Computed values

- monoclinic Ga4In3PAs6 (Cm, no. 8): SevenNet-l3i5+D3(BJ) (machine-learned potential) cell volume 694.2 Å³, number of atoms in the cell 28
- cubic IrSbTe (P213, no. 198): DFT-PBEsol volume of the conventional unit cell 262.5 Å³, number of formula units Z 4
- monoclinic ordered Hg0.5Zn0.5S0.625Se0.375 (Cm, no. 8): DFT-r2SCAN unit cell volume 763.1 Å³, number of atoms in the cell 32, volume per atom 23.85 Å³
- tetragonal Au2CuLa (I4/mmm, no. 139): PET-OMat-S (machine-learned potential) unit cell volume (8 atoms) 174.6 Å³
- tetragonal Pt9Mn2Mg (P4/mmm, no. 123): DFT-r2SCAN unit cell volume (Z = 1) 180.1 Å³
- CoIrO3 (C2/m): r2SCAN+U cell volume 229.4 Å³, number of atoms in the cell 20
- rhombohedral Mg3CdTe4 (R3m, no. 160): BEEF-vdW volume of the unit cell (hexagonal axes) 850.7 Å³, number of formula units Z 3
- monoclinic CaAs4 (P21/c, no. 14): vdW-DF3-opt1 cell volume (10 atoms) 267.5 Å³
- tetragonal HfGeN2O (I4mm, no. 107): DFT-PBEsol unit cell volume 152.0 Å³, number of formula units Z 2, volume per atom 15.20 Å³
- NaB (P63/mmc): PET-OMAD-S (machine-learned potential) unit cell volume 59.71 Å³, number of atoms in the cell 4
- face-centered cubic Co: DFT-r2SCAN unit cell volume 43.44 Å³, number of atoms in the cell 4
- monoclinic Pt2ScLaGe2 (C2/m, no. 12): MACE-MPA-0 (machine-learned potential) unit-cell volume (12 atoms) 244.7 Å³, volume per atom 20.39 Å³